formula; symmetry; system; functional; remark; result
HfS2 on WSi2N4; -; -; r2SCAN+rVV10 with HSE06 band edges; this method failed a lab check: barrier for holes; ΔEv (WSi2N4 relative to HfS2) 1.224 eV
Ti3Mn5Al; Ama2, no. 40; -; r²SCAN; -; bulk elastic modulus 64 GPa
MgMn2Rh3; P4/mmm; -; r²SCAN; -; "elastic tensor component C11 240 GPa; elastic tensor component C12 131 GPa; elastic tensor component C13 110 GPa; elastic tensor component C33 231 GPa; elastic tensor component C44 90.3 GPa; elastic tensor component C66 103 GPa"
CdGa4P4S; R3m, no. 160; hole carriers; r2SCAN + spin-orbit coupling; -; "Seebeck coefficient at 300 K and a carrier concentration of 1e+18 cm⁻³ 481 μV/K; Seebeck coefficient at 300 K and a carrier concentration of 1e+19 cm⁻³ 290 μV/K; Seebeck coefficient at 300 K and a carrier concentration of 1e+20 cm⁻³ 128 μV/K; Seebeck coefficient at 300 K and a carrier concentration of 1e+21 cm⁻³ 40 μV/K"
La3PS6; Cmc21, no. 36; -; r2SCAN+rVV10; -; "effective electron mass in the a direction 2.1 m₀; electron effective mass me* along the c direction 2.3 m₀; electron mass parallel to the b-axis 4.0 m₀"
LiC2O2; C2/m, no. 12; -; r²SCAN; -; "C 2p PDOS per atom integrated over occupied states 2.2; DOS-weighted average of E − E_VBM over occupied C 2p states -6.40 eV; O 2p PDOS per atom integrated over occupied states 4.8; DOS-weighted average of E − E_VBM over occupied O 2p states -4.62 eV"
La4N2Se3; C2/c, no. 15; -; r2SCAN+rVV10; -; "electric field gradient Vzz at N 0.72 ×10²¹ V/m²; ηQ(N) 0.63; unsigned quadrupole coupling constant (QCC) of N 0.358 MHz; highest pure quadrupole resonance frequency of nitrogen 0.324 MHz"
SrRhPdAl5; Imm2; -; r²SCAN; -; "Re(ε) at 633 nm -7.3; dielectric loss factor ε″ at 633 nm wavelength 12"